crystal, space group, theory, result
ordered Ba0.5Sr0.5PdAs, P-3m1, SCAN+rVV10, cell volume 146.6 Å³; number of atoms in the cell 6
Ga3PSb2, Imm2, SevenNet-l3i5 (machine-learned potential), unit cell volume (Z = 2) 315.2 Å³
Ca2OSe, Pmmm, HSEsol, cell volume 319.4 Å³; number of formula units Z 4
AlTc2Zr3, P-3m1, DFT (r2SCAN), unit cell volume (6 atoms) 109.0 Å³
NiTi2, I4/mmm, MACE-MPA-0 (machine-learned potential), unit cell volume 88.75 Å³; number of formula units Z 2
MoSnS4, P-6m2, PBE+D3(BJ), volume of the unit cell 116.6 Å³; number of atoms in the cell 6
BiAl5Ba5, P-6m2, DFT (r2SCAN), conventional cell volume (Z = 1) 360.6 Å³
MgSc2O4, Fd-3m, DFT (r2SCAN), cell volume V (Z = 8) 669.2 Å³
AgRu, R-3m, DFT (PBEsol), "volume of the unit cell (hexagonal axes, Z = 3) 88.93 Å³"
ZrHfSi, P4/nmm, PET-OMat-S (machine-learned potential), cell volume V 115.9 Å³; number of atoms in the cell 6; volume per atom 19.32 Å³
K2Mn(SO4)F3, Pbcn, r2SCAN+U, unit-cell volume (Z = 4) 659.6 Å³
NaBiS2, C2/c, r2SCAN+rVV10, volume of the conventional unit cell (16 atoms) 374.4 Å³; volume per atom 23.40 Å³
Au7Cu2, P-31m, DFT (r2SCAN), volume of the conventional unit cell 147.4 Å³; number of atoms in the cell 9
Sr2FeRuO6, P4/mbm, r2SCAN+U, conventional cell volume (20 atoms) 241.2 Å³
ordered InCl0.6I0.4, C2/m, hybrid DFT (HSE06), volume of the conventional unit cell (20 atoms) 757.4 Å³
ordered Si0.625Ge0.375, P-43m, DFT-LDA, volume of the unit cell (8 atoms) 166.8 Å³; volume per atom 20.84 Å³
PbIn2CoO6, R3, DFT (PBEsol), volume of the conventional unit cell (hexagonal axes) 374.4 Å³; number of formula units Z 3
NiHgCs2Cl6, I4/mmm, r2SCAN+rVV10, unit cell volume 522.8 Å³; number of formula units Z 2; volume per atom 26.14 Å³
InAuHf, Cmcm, DFT (r2SCAN), cell volume V 257.8 Å³; number of atoms in the cell 12
Al2PSb, R3m, DFT (PBE), volume of the unit cell (hexagonal axes) 303.3 Å³; number of formula units Z 3; volume per atom 25.27 Å³
PaAcO4, R-3m, DFT (r2SCAN), "volume of the unit cell (hexagonal axes, 18 atoms) 268.4 Å³; volume per atom 14.91 Å³"
ordered K0.5Na0.5InBr2, P2/m, DFT (PBEsol), volume of the conventional unit cell (8 atoms) 262.2 Å³
ZrLa3N4, Cmmm, DFT (r2SCAN), unit-cell volume (Z = 2) 264.5 Å³; volume per atom 16.53 Å³
SnMnBi2S6, C2/m, DFT (r2SCAN), volume of the conventional unit cell 3352 Å³; number of atoms in the cell 140